Task: estimate the r²SCAN result for Mo<sub>13</sub>Si<sub>2</sub> (space group Pnnm, #58) (treated as non-magnetic).
Answer: crystal density 9.46 g/cc, cohesive energy (E<sub>coh</sub>) 5.54 eV atom⁻¹ and total density of states (TDOS) at E<sub>F</sub> 0.75 per eV per atom

Q: What does r²SCAN give for Pr5Si3 (space group I4/mcm)?
A: The plasma energy is 2.00 eV, the square root of the mean-square Fermi velocity is 2.67 ×10⁵ m/s, the figure of merit ρ<sub>0λ</sub> is 35.1 ×10⁻¹⁶ Ω m², the min. plasma freq. is 1.71 eV, the highest plasma frequency ω<sub>p</sub> in any direction is 2.13 eV and the product of bulk resistivity and mean free path (ρ<sub>0λ</sub>) along the optimal axis is 30.8 ×10⁻¹⁶ Ω m².

Q: What does r²SCAN give for the 99Ru Mössbauer spectrum of RuAgBa<sub>2</sub>O<sub>6</sub> (space group Pmmn, #59)?
A: The isomer shift (IS) at the Ru site relative to Ru metal is 0.32 mm/s, the nuclear quadrupole coupling constant of ruthenium is 0.65 mm/s, the zz component of the Ru electric-field-gradient tensor in its principal axis system is 8.36 ×10²¹ V/m² and the asymmetry parameter of the electric field gradient at Ru is 0.14.

Task: estimate the r2SCAN+rVV10 result for RePOCl<sub>8</sub> (space group Pnma, #62).
Answer: avg. Bader vol. (Re) 12.2 Å3, avg. Bader vol. (P) 4.9 Å3, avg. Bader vol. (O) 15.6 Å3 and avg. Bader vol. (Cl) 29.7 Å3